{"compound": "Ni1 Pt1 Si2", "space_group": "Pm, No. 6", "system": "under biaxial strain of +1.6% in the (001) plane", "method": "SevenNet-l3i5 (machine-learned potential)", "energy difference ΔE with respect to the unstrained lattice [meV/atom]": 3.633, "mean in-plane stress σ_∥ (positive = tensile) [GPa]": 2.632}
{"compound": "scandium tantalate (ScTaO4)", "space_group": "Cmmm, No. 65", "system": "-1% axial strain in the [010] direction", "method": "SevenNet-0 (machine-learned potential)", "energy difference ΔE with respect to the unstrained lattice [meV/atom]": 0.884, "applied uniaxial stress (σ > 0 for tension) [GPa]": -2.352}
{"compound": "Al4 S1 Sb4 Zn1", "space_group": "R3m, No. 160", "system": "+2.25% [0001]/[1-100] shear strain", "method": "r²SCAN+D3(BJ)-ATM", "energy difference ΔE with respect to the unstrained lattice [meV/atom]": 1.187, "shearing stress [GPa]": 0.613}
{"compound": "S1 Se1 Sn1", "space_group": "I41md, No. 109", "system": "+0.5% axial strain in the [110] direction", "method": "BLYP", "energy difference ΔE with respect to the unstrained lattice [meV/atom]": 0.051, "applied uniaxial stress (σ > 0 for tension) [GPa]": 0.151}
{"compound": "Al1 Ni12 Si3", "space_group": "P4/mmm, No. 123", "system": "+3% axial strain in the [001] direction", "method": "PET-OMat-S (machine-learned potential)", "energy difference ΔE with respect to the unstrained lattice [meV/atom]": 5.836, "applied uniaxial stress (σ > 0 for tension) [GPa]": 5.882}
{"compound": "Ti5RuFe4", "space_group": "P4/mmm", "system": "+1.6% uniaxial strain along [110]", "method": "SevenNet-0 (machine-learned potential)", "energy difference ΔE with respect to the unstrained lattice [meV/atom]": 0.790, "applied uniaxial stress (σ > 0 for tension) [GPa]": 1.143}
{"compound": "ordered Sc0.75Al0.25N", "space_group": "Cmmm, No. 65", "system": "under biaxial strain of -0.5% in the (001) plane", "method": "DFT-PBEsol", "energy difference ΔE with respect to the unstrained lattice [meV/atom]": 0.856, "mean in-plane stress σ_∥ (positive = tensile) [GPa]": -2.535}
{"compound": "titanium dioxide-B", "system": "+2.25% [001]/[010] shear strain", "method": "rigid-ion Morse (force field)", "remark": "doubtful: it relaxed to a cell whose proportions differ from the given one's by over 8%", "energy difference ΔE with respect to the unstrained lattice [meV/atom]": 1.711, "shearing stress [GPa]": 1.969}
{"compound": "zinc silicon nitride (ZnSiN2)", "space_group": "I-42d, No. 122", "system": "under biaxial strain of +3% in the (110) plane", "method": "DFT (LDA)", "energy difference ΔE with respect to the unstrained lattice [meV/atom]": 25.06, "mean in-plane stress σ_∥ (positive = tensile) [GPa]": 12.93}
{"compound": "Cl2 Nb1 Se2", "system": "sheet, in-plane uniaxial ε = +2%, ⊥ shortest lattice translation", "method": "PET-MAD-S 1.6 (machine-learned potential)", "energy difference ΔE with respect to the unstrained lattice [meV/atom]": 2.441, "σ_2D (uniaxial, tensile positive) [N/m]": 1.058}
{"compound": "digallium pentatelluride (Ga2Te5)", "space_group": "I4/m, No. 87", "system": "+3.6% [001]/[110] shear strain", "method": "DFT (r2SCAN)", "energy difference ΔE with respect to the unstrained lattice [meV/atom]": 2.106, "shearing stress [GPa]": 0.574}
{"compound": "ScInN2", "space_group": "P4/nmm", "system": "+1.5% biaxial strain in the (001) plane, other dimensions held", "method": "DFT-PBEsol", "energy difference ΔE with respect to the unstrained lattice [meV/atom]": 6.737, "mean in-plane stress σ_∥ (positive = tensile) [GPa]": 6.165}
{"compound": "cubic titanium trialuminide", "system": "under biaxial strain of +0.5% in the (001) plane", "method": "EAM (force field)", "energy difference ΔE with respect to the unstrained lattice [meV/atom]": 0.436, "mean in-plane stress σ_∥ (positive = tensile) [GPa]": 0.830}
{"compound": "Ge2 O7 Sc1 Y1", "space_group": "C2, No. 5", "system": "under biaxial strain of -0.8% in the (001) plane", "method": "DFT-PBEsol", "energy difference ΔE with respect to the unstrained lattice [meV/atom]": 0.989, "mean in-plane stress σ_∥ (positive = tensile) [GPa]": -1.530}
{"compound": "sodium antimony disulfide (NaSbS2)", "space_group": "C2/m, No. 12", "system": "(001)-plane biaxial strain: +3%, cell clamped out of plane", "method": "PET-OMAD-S (machine-learned potential)", "energy difference ΔE with respect to the unstrained lattice [meV/atom]": 11.41, "mean in-plane stress σ_∥ (positive = tensile) [GPa]": 2.460}
{"compound": "Ge3 Mo1 Si1 Ti1", "space_group": "C2, No. 5", "system": "under biaxial strain of -1.5% in the (010) plane", "method": "BEEF-vdW", "remark": "doubtful", "energy difference ΔE with respect to the unstrained lattice [meV/atom]": 7.244}